First-principles data

## Cu1 Fe2 O9 Sr3 [P$\bar{3}$m1]
r2SCAN+U results
shear modulus: 86.7 GPa
Young's modulus E: 219 GPa
Poisson's ratio ν: 0.26
D$_{calc}$: 5.71 g/cc
bulk modulus B: 154 GPa
universal anisotropy index (5G_V/G$_R$ + K$_V$/K$_R$ − 6): 0.10